r²SCAN+rVV10 gives Sr3(SH)4S (P-3m1) a volume of the unit cell (Z = 1) of 271.9 Å³. hybrid DFT (HSE06) gives FeNiSi₂ (P4/mmm, #123) a volume of the unit cell (Z = 1) of 43.13 Å³ and a volume per atom of 10.78 Å³. hybrid DFT (HSE06) predicts that Sr8CoIrAu2 (I4/mmm) (remark: doubtful) has a volume of the unit cell of 890.7 Å³ and a number of formula units Z of 2. AM05 gives Cd3Mg2Se2Te3 (R3m) a volume of the unit cell (hexagonal axes) of 959.3 Å³ and a number of formula units Z of 3. r²SCAN+rVV10 predicts that BiSbAs₂ (R3m, #160) has a volume of the unit cell (hexagonal axes) of 322.7 Å³ and a number of atoms in the cell of 12. DFT (r2SCAN) predicts that In₂TeSe (P4/mmm, #123) has a volume of the unit cell of 111.3 Å³ and a number of formula units Z of 1. hybrid DFT (HSE06) predicts that Sn₄N₅ (C2/m, #12) has a volume of the unit cell of 242.8 Å³ and a number of atoms in the cell of 18. PET-OMat-S (machine-learned potential) predicts that AlAsO₄ (P3₁21, #152) has a volume of the unit cell of 262.6 Å³ and a number of formula units Z of 3. MACE-MPA-0 (machine-learned potential) predicts that HfGeO4 (C2/m) has a volume of the unit cell of 313.6 Å³ and a number of atoms in the cell of 24. hybrid DFT (HSE06) predicts that Ca₆Bi₃IBr₂ (C2/m, #12) has a volume of the unit cell of 826.6 Å³ and a number of formula units Z of 2. DFT-PBEsol gives Mg2CdHg4Se7 (R3m) a volume of the unit cell (hexagonal axes) of 1175 Å³ and a number of atoms in the cell of 42. MACE-MPA-0+D3(BJ) (machine-learned potential) gives MgSnO₂ (P4mm, #99) a volume of the unit cell of 68.52 Å³ and a number of formula units Z of 1. hybrid DFT (HSE06) gives W₂Mo₃ (Fmmm, #69) a volume of the unit cell of 311.4 Å³ and a number of atoms in the cell of 20. hybrid DFT (HSE06) gives BiTiOsO₆ (P2₁, #4) a volume of the unit cell of 230.8 Å³ and a number of formula units Z of 2. DFT-PBEsol predicts that ZrTiSe₄ (Cmmm, #65) has a volume of the unit cell of 286.6 Å³ and a number of formula units Z of 2. r²SCAN+D3(BJ) gives MgGa₃ (I4/mmm, #139) a volume of the unit cell of 139.3 Å³, a number of atoms in the cell of 8 and a volume per atom of 17.41 Å³. DFT (r2SCAN) predicts that ScCo₂Ga₃ (Cmcm, #63) has a volume of the unit cell (24 atoms) of 350.6 Å³. DFT-PBEsol gives wurtzite CdO (P63mc) a volume of the unit cell (Z = 2) of 65.17 Å³. SevenNet-0 (machine-learned potential) gives U2CoPtSn (Pmc21) (remark: doubtful: it relaxed to a cell whose proportions differ from the given one's by over 8%) a volume of the unit cell of 195.1 Å³ and a number of atoms in the cell of 10. r²SCAN+rVV10 gives CoTi₂Te₅ (P6₃/mmc, #194) a volume of the unit cell (16 atoms) of 421.6 Å³. r²SCAN+rVV10 gives Na2SnP2 (Cmc21) a volume of the unit cell (20 atoms) of 467.2 Å³ and a volume per atom of 23.36 Å³. r²SCAN+D3(BJ) gives Zn₃SiS₂F₆ (P3̄m1, #164) a volume of the unit cell of 186.8 Å³ and a number of formula units Z of 1. AM05 predicts that NaSrHfBiO6 (F-43m) has a volume of the unit cell (Z = 4) of 557.6 Å³. DFT (r2SCAN) predicts that BaSrZnGa (F4̄3m, #216) has a volume of the unit cell of 505.9 Å³ and a number of formula units Z of 4.